cubic Fr₂ReCl₆ (Fm3̄m) was studied in r²SCAN+rVV10 shifted to the HSE06 gap, where its zero-frequency electronic refractive index equals 1.84, its ε_inf equals 3.39, its n(589 nm) equals 1.89, its Abbe number equals 24, its direct absorption edge (α = 1 μm⁻¹) equals 3.23 eV and its calculated energy difference ΔE (absorption onset minus band gap) equals 0.21 eV.
C12H24CdN10O10 (P-1) was studied in r²SCAN+SOC, where its VB spin splitting equals 0.00 meV, its valence-band spin-splitting coefficient α equals 0.00 eV Å, its CB spin splitting equals 0.00 meV and its spin-splitting coefficient αCB equals 0.00 eV Å.
The (100) facet of tetragonal Fr₂RbNbTe₄ (I4̄2m) (9.2 Å film) was studied in BEEF-vdW (remark: doubtful: the cells may differ in a second way, such as a distortion that only some of them made, so their differences needn't come from the stated change), where its conduction band minimum below the vacuum level equals 3.69 eV.
Within r2SCAN, Cu2CdB2O6 (P21/c) is found to have a modulus of rigidity (G) of 36.2 GPa, a modulus of elasticity of 96.0 GPa, a negative ratio of transverse to axial strain of 0.32, a density of 4.88 g/cc, a B of 68.7 GPa and a universal anisotropy index (5G_V/GR + KV/KR − 6) of 4.7.
zinc-blende CdTe (F-43m) was studied in r²SCAN+rVV10, where its density equals 5.75 g/cc, its energy above the lowest-energy combination of other phases equals -287 meV/atom and its cohesive energy Ec equals 2.43 eV per atom. Experiment gives CdTe (F-43m) a density of 5.9 g/cm³ (298 K) and a cohesive energy of 97 kcal/mol.
Within r²SCAN+rVV10, monoclinic ordered AuTe₀.₅S₀.₅ (Cm) (at 300 K) is found to have a heat-carrier mean free path (median) of 30 nm, a v_median of heat-carrying phonons of 1.3 km/s and a thermal-conductivity-weighted median phonon lifetime of 23 ps.
Within r2SCAN, orthorhombic La₆PN₄ (Cmcm) (remark: metallic, and in good metals electrons carry most of the heat) is found to have a B/G of 1.83, a longitudinal wave speed cL of 4.71 km/s, a transverse acoustic velocity of 2.65 km/s, a Debye velocity of 2.95 km/s, a characteristic Debye temperature Θ of 317 K and a κ_min of 0.73 W/mK.
hexagonal Mg₃Ag₅Sn (P6₃/mcm) was studied in r2SCAN, where its Mg–Ag nearest-neighbor distance equals 2.63 Å, its shortest Ag–Ag distance equals 2.89 Å and its shortest Sn–Sn distance equals 2.89 Å.
Within HSE06+SOC, D022 niobium trialuminide is found to have an undoped thermopower S at 300 K with relaxation time inversely proportional to the DOS of -53 uV/K, an undoped thermopower S at 600 K with relaxation time inversely proportional to the DOS of -59 uV/K and an undoped thermopower S at 900 K with relaxation time inversely proportional to the DOS of -58 uV/K.
Within PBEsol, Ga2GeTe (I-42d) is found to have a softest optical mode frequency at q = 0 (negative if unstable) of 53.65 1/cm.
hexagonal Ir₅B₄ (P6₃/mmc) was studied in r2SCAN, where its ε″ (interband, 0.5 eV) equals 59, its ε″ (interband, 0.75 eV) equals 65, its ε″ (interband, 1 eV) equals 33, its ε″ (interband, 1.25 eV) equals 25, its ε″ (interband, 1.5 eV) equals 24 and its ε″ (interband, 2 eV) equals 15.
Within r²SCAN+rVV10, BaAl2S4 (P4/nbm) is found to have an electron density-of-states effective mass of 0.67 m₀, a conduction band effective density of states Nc at 300 K of 1.4e+19 cm⁻³, an energy separation to the next conduction band of 0.09 eV, an effective mass (holes) of 1.5 m₀, a hole DOS effective mass of 3.9 m₀ and an effective density of states in the valence band at 300 K of 2e+20 cm⁻³.
Within SG4, cubic NbCo₃Te₄ (P4̄3m) is found to have a cell volume per atom of 21.3 Å³ per atom.
N-type carriers in cubic Mg₄P₆N₁₂Se (I4̄3m) was studied in HSE06+SOC, where its Seebeck coefficient at 300 K and a carrier concentration of 1e+18 cm⁻³ equals -399 uV/K, its Seebeck coefficient at 300 K and a carrier concentration of 1e+19 cm⁻³ equals -208 uV/K and its Seebeck coefficient at 300 K and a carrier concentration of 1e+20 cm⁻³ equals -67 uV/K.
monoclinic Ra₂LaTaO₆ (C2/m) was studied in r2SCAN, where its mean Bader charge on radium atoms equals 1.62 e, its mean Bader charge on lanthanum atoms equals 2.10 e, its mean Bader charge on tantalum atoms equals 3.00 e and its mean Bader charge on oxygen atoms equals -1.39 e.
Within r2SCAN, cubic Pd₈C (Fm3̄m) is found to have a density of 11.22 g/cc, a cohesive energy Ec of 4.43 eV per atom and a density of states at the Fermi energy of 0.613 per eV per atom.